Calculated properties

formula  theory  result
Pb(110) deposited on Bi2O2Te(103)  r2SCAN+rVV10  minimum atom–atom distance between film and substrate 2.51 Å
TiAl3(001) deposited on Sb2Te3(0001)  r2SCAN+rVV10  minimum atom–atom distance between film and substrate 2.69 Å; interfacial dipole shift 0.13 eV